First-principles data

Task: estimate the r²SCAN result for Rh2ZnAl in Fm-3m (remark: metallic, and in good metals electrons carry most of the heat).
Answer: electronic heat conductivity λ_e at 300 K by the Wiedemann–Franz–Lorenz law 230 W/m-K, Pugh's ductility index (B/G) 1.96, longitudinal speed of sound 6.11 km/s, v_t 3.36 km/s, Debye-averaged speed of sound 3.75 km/s, T_Debye 472 K and amorphous limit of the lattice thermal conductivity 1.3 W/m-K

Task: estimate the r²SCAN result for the LiRhGa2 (111) surface in No. 225 (terminated by half a layer of Li over Ga).
Answer: surface energy per unit area 0.96 J/m²

Task: estimate the r2SCAN+U result for TlCeCr2O8 in No. 12.
Answer: nearest-neighbour bond length d(Cr–O) 1.60 angstrom, nearest-neighbour bond length d(Ce–O) 2.38 angstrom and nearest-neighbour bond length d(Tl–O) 2.85 angstrom

Task: estimate the revTPSS result for NbAl5 in No. 15 (remark: doubtful: the average over energy may be far from the value at the Fermi level itself, and can even change the other way).
Answer: DOS within ~0.4 eV of E_F 0.319 states/eV per atom

Q: What does r²SCAN give for Ba3CdNb2O9 in No. 165?
A: The atomic volume is 14.6 Å3/atom.

Task: estimate the r2SCAN + SOC result for Sc2FeGa in P4/mmm.
Answer: orbital moment of Sc for c-axis magnetisation -0.003 μB and Sc orbital magnetic moment (spin quantization axis along a) -0.002 μB

Task: estimate the r²SCAN result for Ti6CuGa in P4/mmm.
Answer: crystal density 5.43 g/cc, signed distance to the hull of all other phases (positive above) 79 meV/atom, atomisation energy per atom 4.49 eV per atom and density of states at the Fermi level 0.93 per eV per atom

Task: estimate the r²SCAN result for amorphous Si63Ca25B12 oxide (remark: a learned potential made the glass).
Answer: ε_s 5.803